compound  space group  functional  remark  result
SrHfS$_3$ (strontium hafnium sulfide)  No. 148  r²SCAN  -  bulk elastic modulus 59 GPa
CaNpCl$_6$  No. 148  r2SCAN+rVV10  -  energy above hull (E$_{hull}$) 0.0 meV per atom; crystal binding energy relative to isolated atoms 4.29 eV atom⁻¹; volumetric mass density 3.62 g/cc; formation energy per atom including spin-orbit coupling -2.417 eV atom⁻¹
a-Si$_{24}$B$_{67}$N$_9$ (at.%, ρ = 2.292 g/cm³)  -  r2SCAN+rVV10  a learned potential made the glass  Young modulus 192.262 GPa; average atomic coordination 4.803; bond length (mean) 1.879 Å; energy of formation 0.129 eV atom⁻¹; scalar pressure -5.173 GPa
Fe$_5$Co  No. 164  r²SCAN  -  ρλ along the worst axis 9.36 ×10⁻¹⁶ Ω m²; current spin polarization 58 %
Pm-3m BaZrO3(100) on P4/nmm SnO(001)  -  r2SCAN+rVV10  -  W$_{sep}$ 0.39 J m⁻²; shortest interatomic distance across the interface 3.40 Å; interfacial dipole energy -0.08 eV
Fm-3m Pd(100) on Cmcm NbB(111)  -  r2SCAN+rVV10  -  W$_{sep}$ 4.81 J m⁻²; shortest interatomic distance across the interface 2.07 Å; contact potential V$_c$ 0.94 eV
SmMnSbO  No. 129  r²SCAN  -  total moment (4f moments not included) 0.00 μB per formula unit
Cs$_3$AsO$_4$ (caesium arsenate)  No. 173  HSE06  -  frequency of the lowest Γ-point optical mode (negative values denote imaginary frequencies) 27.70 cm-1